Calculated properties

PBE gives GeSi5 (Imm2) a cell volume V (Z = 2) of 250.8 Å³. PBEsol predicts that Si6C4SnGe (P1) (remark: doubtful: it relaxed to a cell whose proportions differ from the given one's by over 8%) has a unit cell volume of 162.1 Å³ and a number of atoms in the cell of 12. r2SCAN gives Na2PdF6 (Fm-3m) a unit cell volume (Z = 4) of 464.9 Å³ and a volume per atom of 12.91 Å³. r2SCAN gives Pt5Al3 (Pbam) a cell volume of 232.5 Å³ and a number of atoms in the cell of 16. PBEsol predicts that Sc4RuAg2Ga (R-3m) has a unit cell volume (hexagonal axes) of 435.3 Å³ and a number of atoms in the cell of 24. PET-OMAD-S (machine-learned potential) predicts that InGaAs2 (Cm) has a cell volume of 406.0 Å³ and a number of formula units Z of 4. r2SCANh gives SrTe2O7 (P212121) a volume of the unit cell (Z = 4) of 589.6 Å³. r2SCAN+SOC predicts that La4Pd2Zn2BC (I4/mmm) has a unit cell volume (20 atoms) of 466.7 Å³. PBEsol gives Ba2AgAu4As3 (P-4m2) a unit-cell volume of 225.4 Å³, a number of formula units Z of 1 and a volume per atom of 22.54 Å³. r2SCAN+U gives CoGaGeO5 (Cc) a unit cell volume (32 atoms) of 291.5 Å³. PBEsol predicts that NaLi3Nb4O12 (C2) has a cell volume of 483.5 Å³ and a number of formula units Z of 2. LDA gives In2TeSe (R3m) a volume of the conventional unit cell (hexagonal axes, 12 atoms) of 365.7 Å³. OFR2 predicts that LiCrSe2 (R-3m) has a unit cell volume (hexagonal axes, Z = 3) of 214.8 Å³. r2SCAN predicts that Ca6GaAl (I4/mmm) has a volume of the unit cell (16 atoms) of 539.8 Å³. r2SCAN predicts that Be4AlC3 (R-3m) has a volume of the unit cell (hexagonal axes) of 178.3 Å³ and a number of formula units Z of 3. r2SCAN predicts that CsCl-type CuPd has a unit cell volume of 26.73 Å³ and a number of atoms in the cell of 2.